[r2SCAN with HSE06 band edges] MgZn3S4 [I-42m], S on Zn's site, site 4d at 0 0.5 0.25 (remark: further charges may be stable): (−/2−) defect level above the top of the valence band = 2.48 eV, (−/2−) defect level below the bottom of the conduction band = 1.14 eV
[r2SCAN+rVV10 with HSE06 band edges] bismuth(III) telluride [C2/m], zirconium incorporated on the bismuth sublattice, Wyck. 4i, x/a = 0.23, y/b = 0, z/c = 0.69: (+/0) defect level above the top of the valence band = 0.54 eV, (+/0) defect level below the bottom of the conduction band = 0.00 eV
[DD-RSH-CAM] SbAsTeSe₂ [R3m], tellurium vacancy (remark: further charges may be stable): (2+/+) defect level above the top of the valence band = 0.33 eV, (2+/+) defect level below the bottom of the conduction band = 0.00 eV, (+/0) defect level above the top of the valence band = 0.33 eV, (+/0) defect level below the bottom of the conduction band = 0.00 eV
[HSE06] melt-quenched amorphous O-Al-Si (25 at.% Al and 12.5 at.% Si, balance O), hydrogen interstitial, averaged over sites (remark: this method failed its lab check; a learned potential made the glass; HSE06 spreads holes too much in silica): (+/0) defect level above the top of the valence band = 5.09 eV, (+/0) defect level below the bottom of the conduction band = 0.65 eV, (0/−) defect level above the top of the valence band = 2.64 eV, (0/−) defect level below the bottom of the conduction band = 3.10 eV, (+/−) defect level above the top of the valence band = 3.87 eV, (+/−) defect level below the bottom of the conduction band = 1.87 eV
[HSE06] barium tetrafluoroborate [C2/m], sodium incorporated on the barium sublattice (remark: further charges may be stable): (0/−) defect level above the top of the valence band = 1.08 eV, (0/−) defect level below the bottom of the conduction band = 9.54 eV
[HSE06] K2NiF4-type calcium orthogermanate, hydrogen interstitial: (+/−) defect level above the top of the valence band = 3.57 eV, (+/−) defect level below the bottom of the conduction band = 1.52 eV
[r2SCAN with HSE06 band edges] BaCa₂MgSi₂O₈ [P3̄], nitrogen incorporated on the oxygen sublattice, Wyckoff site 6g, x = 0.12, y = 0.35, z = 0.68: (+/0) defect level above the top of the valence band = 1.35 eV, (+/0) defect level below the bottom of the conduction band = 5.59 eV, (0/−) defect level above the top of the valence band = 2.59 eV, (0/−) defect level below the bottom of the conduction band = 4.34 eV
[r2SCAN+rVV10 with HSE06 band edges] CsAgCl2 [Cmcm], V on Ag's site (remark: further charges may be stable): (2+/+) defect level above the top of the valence band = 0.92 eV, (2+/+) defect level below the bottom of the conduction band = 2.87 eV, (+/0) defect level above the top of the valence band = 3.03 eV, (+/0) defect level below the bottom of the conduction band = 0.76 eV